DFT results

Q: What does r2SCAN+rVV10 give for NaAcTc2O6 (Pmn21)?
A: The density is 7.39 g/cm³, the energy above competing phases is -24 meV/atom and the cohesive energy is 5.88 eV/atom.

Q: What does r2SCAN+rVV10 give for Co₄Ta₇B₇Te₂ (Cm)?
A: The density is 11.59 g/cm³, the energy above competing phases is 106 meV/atom, the cohesive energy is 6.94 eV/atom and the states at Fermi level is 0.32 per eV per atom.

Task: estimate the r2SCAN+rVV10 result for AlLi₃S₃ (P1).
Answer: density 1.92 g/cm³ and cohesive energy 4.00 eV/atom

Q: What does r2SCAN give for NiSr₆Ge (P3m1)?
A: The density is 3.11 g/cm³, the cohesive energy is 2.63 eV/atom and the states at Fermi level is 0.818 per eV per atom.

Q: What does r2SCAN+rVV10 give for Cu₃RbCl₄ (I222)?
A: The density is 3.67 g/cm³, the energy above competing phases is 49 meV/atom and the cohesive energy is 3.33 eV/atom.

Task: estimate the PBEsol result for InHg₃ (Pm-3m).
Answer: density 12.42 g/cm³ and states at Fermi level 0.28 per eV per atom

Task: estimate the r2SCAN+rVV10 result for NaAsTe₂ (Ccc2).
Answer: density 4.96 g/cm³ and cohesive energy 2.70 eV/atom

Q: What does PBEsol give for Cd₂CaSr₂ (I4/mmm)?
A: The density is 4.37 g/cm³ and the states at Fermi level is 0.73 per eV per atom.

Q: What does PBE give for MgNa₂GeO₄ (Pc)?
A: The density is 3.09 g/cm³, the energy above competing phases is -16 meV/atom and the cohesive energy is 4.50 eV/atom.

Task: estimate the r2SCAN+rVV10 result for Bi3Te2Cl5 (P3).
Answer: density 5.24 g/cm³, energy above competing phases 47 meV/atom and cohesive energy 2.79 eV/atom

Q: What does r2SCAN+U+rVV10 give for VLiCl₃ (C2/m)?
A: The density is 2.63 g/cm³ and the energy above competing phases is 29 meV/atom.

Task: estimate the r2SCAN+rVV10 result for Ta₂PdSe₆ (C2/m).
Answer: density 7.79 g/cm³, energy above competing phases -14 meV/atom, cohesive energy 4.93 eV/atom and states at Fermi level 0.14 per eV per atom

Task: estimate the PBEsol result for Ir₃Hf (Pm-3m) (biaxially strained by -1.2% in the (001) plane).
Answer: density 21.00 g/cm³, mean distance to the nearest neighbour 2.741 Å, shortest distance from Ir to its first shell of neighbours 2.741 Å, longest distance from Ir to its first shell of neighbours 2.776 Å and strain normal to the (001) plane 1.280 %

Q: What does r2SCAN give for TaSr₂SbO₆ (Pc) (spin polarisation off)?
A: The density is 6.40 g/cm³ and the cohesive energy is 5.86 eV/atom.

Task: estimate the r2SCAN result for Mn₂YAs₂ (I4/mmm).
Answer: density 6.09 g/cm³, energy above competing phases 164 meV/atom, cohesive energy 4.04 eV/atom and states at Fermi level 0.42 per eV per atom

Q: What does r2SCAN give for Au₂CsAs (P4/nmm)?
A: The density is 8.14 g/cm³, the energy above competing phases is 21 meV/atom and the cohesive energy is 3.03 eV/atom.